Calculated properties

| crystal | space group | case | method | harmonic phonon heat capacity at 298 K calculated with a machine-learned potential [J/(mol K)] |
|---|---|---|---|---|
| Ti2WAl | Fm-3m | - | a learned potential, harmonic, at constant volume, on a structure that the potential relaxed and DFT didn't | 90.0 |
| BiIrWO6 | No. 33 | - | a learned potential, harmonic, at constant volume, on a structure that the potential relaxed and DFT didn't | 170.1 |
| SrMg2Sn2 | No. 139 | element: Sr | a learned potential, harmonic, at constant volume, on a structure that the potential relaxed and DFT didn't | 119.0 |
| CuBe2InTe4 | No. 82 | - | a learned potential, harmonic, at constant volume, on a structure that the potential relaxed and DFT didn't | 179.2 |
| Cs2NaBiF6 | No. 225 | - | a learned potential, harmonic, at constant volume, on a structure that the potential relaxed and DFT didn't | 233 |
| NaCa3SbO6 | No. 167 | element: Sb | a learned potential, harmonic, at constant volume, on a structure that the potential relaxed and DFT didn't | 218 |
| KPtTl | No. 62 | - | a learned potential, harmonic, at constant volume, on a structure that the potential relaxed and DFT didn't | 73.2 |
| K4Cu3Sn20 | No. 146 | element: K | a learned potential, harmonic, at constant volume, on a structure that the potential relaxed and DFT didn't | 656 |